Computed values

When La3Mg2Co2 in C2/m is calculated with r²SCAN, the formation energy relative to the convex hull is 118 meV per atom, the cohesive energy (E_coh) is 3.51 eV per atom, the N(E_F) is 0.76 per eV per atom, the bare electronic specific heat coefficient γ is 12.60 mJ/(mol K²) and the calculated density is 5.11 g cm⁻³.
We ran r²SCAN on La8PtGe5 in #82 and found that its formation energy relative to the convex hull is 29 meV per atom, its cohesive energy (E_coh) is 5.01 eV per atom, its N(E_F) is 0.28 per eV per atom, its bare electronic specific heat coefficient γ is 9.2 mJ/(mol K²), its calculated density is 6.77 g cm⁻³ and its E_form (SOC) is -0.967 eV per atom.
When Mn3Nb(PO4)6 in #146 is calculated with r²SCAN, the formation energy relative to the convex hull is 43 meV per atom, the cohesive energy (E_coh) is 5.31 eV per atom, the N(E_F) is 0.39 per eV per atom, the bare electronic specific heat coefficient γ is 31.3 mJ/(mol K²) and the calculated density is 3.26 g cm⁻³.
We ran r²SCAN on BaMgRh2 in #166 and found that its formation energy relative to the convex hull is 79 meV per atom, its cohesive energy (E_coh) is 3.92 eV per atom, its N(E_F) is 0.38 per eV per atom, its bare electronic specific heat coefficient γ is 3.64 mJ/(mol K²) and its calculated density is 6.10 g cm⁻³.
We ran r²SCAN on Zr2Pd in I4/mcm and found that its formation energy relative to the convex hull is 15 meV per atom, its cohesive energy (E_coh) is 5.64 eV per atom, its N(E_F) is 1.03 per eV per atom, its bare electronic specific heat coefficient γ is 7.32 mJ/(mol K²) and its calculated density is 7.93 g cm⁻³. In the lab, Zr2Pd (amorphous) shows a density of 7.85 g/cm³ (melt-spun metallic glass, nominal composition).
When Li2Rh in #191 is calculated with r²SCAN, the formation energy relative to the convex hull is 25 meV per atom, the cohesive energy (E_coh) is 3.00 eV per atom, the N(E_F) is 0.28 per eV per atom, the bare electronic specific heat coefficient γ is 2.01 mJ/(mol K²) and the calculated density is 4.88 g cm⁻³.
When Pd3Pt4Ge in #139 is calculated with r²SCAN, the formation energy relative to the convex hull is 61 meV per atom, the cohesive energy (E_coh) is 5.02 eV per atom, the N(E_F) is 1.14 per eV per atom, the bare electronic specific heat coefficient γ is 21.52 mJ/(mol K²), the calculated density is 16.21 g cm⁻³ and the E_form (SOC) is -0.149 eV per atom.
We ran r²SCAN on Ag7Au3Al in #156 and found that its formation energy relative to the convex hull is 98 meV per atom, its cohesive energy (E_coh) is 3.11 eV per atom, its N(E_F) is 0.31 per eV per atom, its bare electronic specific heat coefficient γ is 7.9 mJ/(mol K²), its calculated density is 11.47 g cm⁻³ and its E_form (SOC) is -0.022 eV per atom.
When ZrCoNiGa in F-43m is calculated with r²SCAN, the formation energy relative to the convex hull is 19 meV per atom, the cohesive energy (E_coh) is 4.98 eV per atom, the N(E_F) is 0.18 per eV per atom, the bare electronic specific heat coefficient γ is 1.64 mJ/(mol K²) and the calculated density is 8.22 g cm⁻³.
When Ba3Au4Al4 in #217 is calculated with r²SCAN, the formation energy relative to the convex hull is 58 meV per atom, the cohesive energy (E_coh) is 3.74 eV per atom, the N(E_F) is 1.09 per eV per atom, the bare electronic specific heat coefficient γ is 28.3 mJ/(mol K²), the calculated density is 7.86 g cm⁻³ and the E_form (SOC) is -0.664 eV per atom.
We ran r²SCAN on Y2NiGe6 in #38 and found that its formation energy relative to the convex hull is 24 meV per atom, its cohesive energy (E_coh) is 4.56 eV per atom, its N(E_F) is 0.22 per eV per atom, its bare electronic specific heat coefficient γ is 4.68 mJ/(mol K²) and its calculated density is 6.49 g cm⁻³.
When Sc2ZnC in #194 is calculated with r²SCAN, the formation energy relative to the convex hull is 139 meV per atom, the cohesive energy (E_coh) is 4.73 eV per atom, the N(E_F) is 0.34 per eV per atom, the bare electronic specific heat coefficient γ is 3.20 mJ/(mol K²) and the calculated density is 4.09 g cm⁻³.
We ran r²SCAN on ZrCu4 in #87 and found that its formation energy relative to the convex hull is 72 meV per atom, its cohesive energy (E_coh) is 4.35 eV per atom, its N(E_F) is 0.43 per eV per atom, its bare electronic specific heat coefficient γ is 5.00 mJ/(mol K²) and its calculated density is 8.44 g cm⁻³.
When YNi2Tl in #51 is calculated with r²SCAN, the formation energy relative to the convex hull is 10 meV per atom, the cohesive energy (E_coh) is 4.21 eV per atom, the N(E_F) is 0.70 per eV per atom, the bare electronic specific heat coefficient γ is 6.56 mJ/(mol K²), the calculated density is 9.50 g cm⁻³ and the E_form (SOC) is -0.356 eV per atom.
When RhGaAl2 in #63 is calculated with r²SCAN, the formation energy relative to the convex hull is 81 meV per atom, the cohesive energy (E_coh) is 4.44 eV per atom, the N(E_F) is 0.28 per eV per atom, the bare electronic specific heat coefficient γ is 2.60 mJ/(mol K²) and the calculated density is 6.23 g cm⁻³.
We ran r²SCAN on LaPd5As2 in #71 and found that its formation energy relative to the convex hull is 34 meV per atom, its cohesive energy (E_coh) is 4.48 eV per atom, its N(E_F) is 0.56 per eV per atom, its bare electronic specific heat coefficient γ is 10.64 mJ/(mol K²) and its calculated density is 9.47 g cm⁻³.
When HfMn6Ge6 in P6/mmm is calculated with r²SCAN, the formation energy relative to the convex hull is 6 meV per atom, the cohesive energy (E_coh) is 4.03 eV per atom, the N(E_F) is 0.25 per eV per atom, the bare electronic specific heat coefficient γ is 7.7 mJ/(mol K²), the calculated density is 8.59 g cm⁻³ and the E_form (SOC) is -0.258 eV per atom.
We ran r²SCAN on LaFe2Al8 in #55 and found that its formation energy relative to the convex hull is 0.0 meV per atom, its cohesive energy (E_coh) is 4.17 eV per atom, its N(E_F) is 0.25 per eV per atom, its bare electronic specific heat coefficient γ is 6.6 mJ/(mol K²) and its calculated density is 4.24 g cm⁻³.
We ran r²SCAN on Pd12Cu3Au in P4/mmm and found that its formation energy relative to the convex hull is 2 meV per atom, its cohesive energy (E_coh) is 4.08 eV per atom, its N(E_F) is 1.18 per eV per atom, its bare electronic specific heat coefficient γ is 44.5 mJ/(mol K²), its calculated density is 11.93 g cm⁻³ and its E_form (SOC) is -0.060 eV per atom.
We ran r²SCAN on ScAg3 in Pmmn and found that its formation energy relative to the convex hull is 18 meV per atom, its cohesive energy (E_coh) is 3.37 eV per atom, its N(E_F) is 0.45 per eV per atom, its bare electronic specific heat coefficient γ is 4.24 mJ/(mol K²) and its calculated density is 8.46 g cm⁻³.
When Y2MgCu in #63 is calculated with r²SCAN, the formation energy relative to the convex hull is 80 meV per atom, the cohesive energy (E_coh) is 3.56 eV per atom, the N(E_F) is 0.82 per eV per atom, the bare electronic specific heat coefficient γ is 7.72 mJ/(mol K²) and the calculated density is 4.49 g cm⁻³.
We ran r²SCAN on LaPdZn3 in Cmcm and found that its formation energy relative to the convex hull is 26 meV per atom, its cohesive energy (E_coh) is 3.01 eV per atom, its N(E_F) is 0.25 per eV per atom, its bare electronic specific heat coefficient γ is 2.95 mJ/(mol K²) and its calculated density is 7.54 g cm⁻³.
When FeCoAl2 in Pmma is calculated with r²SCAN, the formation energy relative to the convex hull is 41 meV per atom, the cohesive energy (E_coh) is 4.49 eV per atom, the N(E_F) is 0.47 per eV per atom, the bare electronic specific heat coefficient γ is 4.44 mJ/(mol K²) and the calculated density is 5.94 g cm⁻³.
When Y3InO in P63/mmc is calculated with r²SCAN, the formation energy relative to the convex hull is 26 meV per atom, the cohesive energy (E_coh) is 5.08 eV per atom, the N(E_F) is 0.49 per eV per atom, the bare electronic specific heat coefficient γ is 5.85 mJ/(mol K²) and the calculated density is 5.89 g cm⁻³.
We ran r²SCAN on Ba6Ga2O in #14 and found that its formation energy relative to the convex hull is 17 meV per atom, its cohesive energy (E_coh) is 3.13 eV per atom, its N(E_F) is 0.75 per eV per atom, its bare electronic specific heat coefficient γ is 15.93 mJ/(mol K²) and its calculated density is 4.68 g cm⁻³.
We ran r²SCAN on La3Ag2Zn2 in Immm and found that its formation energy relative to the convex hull is 23 meV per atom, its cohesive energy (E_coh) is 3.23 eV per atom, its N(E_F) is 0.75 per eV per atom, its bare electronic specific heat coefficient γ is 12.39 mJ/(mol K²) and its calculated density is 6.99 g cm⁻³.
We ran r²SCAN on Ba2ZnGa3 in #69 and found that its formation energy relative to the convex hull is 27 meV per atom, its cohesive energy (E_coh) is 2.81 eV per atom, its N(E_F) is 0.63 per eV per atom, its bare electronic specific heat coefficient γ is 8.88 mJ/(mol K²) and its calculated density is 5.29 g cm⁻³.
We ran r²SCAN on NiCu2Au4 in #139 and found that its formation energy relative to the convex hull is 66 meV per atom, its cohesive energy (E_coh) is 3.71 eV per atom, its N(E_F) is 0.39 per eV per atom, its bare electronic specific heat coefficient γ is 6.37 mJ/(mol K²), its calculated density is 14.64 g cm⁻³ and its E_form (SOC) is 0.014 eV per atom.
We ran r²SCAN on TiV5Mn4 in P4/mmm and found that its formation energy relative to the convex hull is 25 meV per atom, its cohesive energy (E_coh) is 4.25 eV per atom, its N(E_F) is 0.63 per eV per atom, its bare electronic specific heat coefficient γ is 14.9 mJ/(mol K²) and its calculated density is 6.32 g cm⁻³.
We ran r²SCAN on Ta5NbC4 in C2/m and found that its formation energy relative to the convex hull is 85 meV per atom, its cohesive energy (E_coh) is 8.29 eV per atom, its N(E_F) is 0.23 per eV per atom, its bare electronic specific heat coefficient γ is 5.5 mJ/(mol K²), its calculated density is 13.49 g cm⁻³ and its E_form (SOC) is -0.626 eV per atom.
We ran r²SCAN on IrPd3B2 in Pm and found that its formation energy relative to the convex hull is 51 meV per atom, its cohesive energy (E_coh) is 5.54 eV per atom, its N(E_F) is 0.24 per eV per atom, its bare electronic specific heat coefficient γ is 3.42 mJ/(mol K²), its calculated density is 11.66 g cm⁻³ and its E_form (SOC) is -0.230 eV per atom.
We ran r²SCAN on Sr2ZnSi in Amm2 and found that its formation energy relative to the convex hull is 46 meV per atom, its cohesive energy (E_coh) is 2.81 eV per atom, its N(E_F) is 0.37 per eV per atom, its bare electronic specific heat coefficient γ is 3.48 mJ/(mol K²) and its calculated density is 3.75 g cm⁻³.